Computed values

crystal, symmetry, functional, result
orthorhombic OsB2, -, HSEsol, volume of the conventional unit cell 53.58 Å³; number of atoms in the cell 6
Na3Bi2NpSe6, C2/m, r2SCAN+rVV10, volume of the unit cell 635.8 Å³; number of atoms in the cell 24
Sc5Si3, I4/mcm, DFT-r2SCAN, unit cell volume 615.0 Å³; number of atoms in the cell 32; volume per atom 19.22 Å³
C28H16S2, P21/c, HSE06+D3(BJ), unit cell volume 911.3 Å³; number of formula units Z 2
In4P3Sb, Pmm2, DFT-PBEsol, unit cell volume (8 atoms) 219.7 Å³
NbRu3, I4/mmm, PET-MAD-S 1.6 (machine-learned potential), cell volume V (Z = 2) 116.9 Å³
Zr2BeCdAl2, Cmcm, DFT-PBE, unit cell volume 418.8 Å³; number of formula units Z 4; volume per atom 17.45 Å³
Zr6CSb, R-3, SevenNet-0 (machine-learned potential), "cell volume V (hexagonal axes, 24 atoms) 507.7 Å³; volume per atom 21.15 Å³"
Cd5S3Se2, R3m, DFT (LDA), cell volume V (hexagonal axes) 768.8 Å³; number of atoms in the cell 30
Hf2W2N5, C2/m, PET-OMat-S (machine-learned potential), unit cell volume (18 atoms) 207.3 Å³
α-Fe2SiO4, -, rev-vdW-DF2, cell volume V 298.8 Å³; number of formula units Z 4
Ag2NiSn, Fm-3m, DFT-PBEsol, volume of the unit cell 261.0 Å³; number of atoms in the cell 16
CsK3AuCl3, Pm-3m, DFT-PBEsol, conventional cell volume 282.3 Å³; number of formula units Z 1
InGaAlP3, P3m1, GFN1-xTB (tight binding), cell volume (Z = 1) 139.3 Å³
ScPtBe, Cmcm, DFT-r2SCAN, volume of the conventional unit cell 185.0 Å³; number of atoms in the cell 12
Hg3V2O8, Cmce, DFT-HSE06, volume of the unit cell 830.4 Å³; number of formula units Z 4